First-principles data

| Crystal | Space group | Method | Result |
|---|---|---|---|
| KSr2RuO5 | Immm | r2SCAN meta-GGA | magnitude of CQ(Sr) 32.5 MHz; maximum strontium nuclear quadrupole resonance (NQR) frequency 5.17 MHz; electric field gradient Vzz at Ru 8.37 ×10²¹ V/m²; asymmetry parameter of the electric field gradient at Ru 0.33; magnitude of CQ(Ru) 93.1 MHz; maximum ruthenium nuclear quadrupole resonance (NQR) frequency 27.4 MHz |
| MgMnP₂O₇ | #5 | r2SCAN+U | magnetization M 0.0 Bohr magnetons per atom |
| Sb₂SO₆ | #68 | HSE06 hybrid DFT | calculated band-gap energy 2.8 eV |
| Ca2InMoO6 | C2/m | r2SCAN+U | magnetization M 0.0 Bohr magnetons per atom |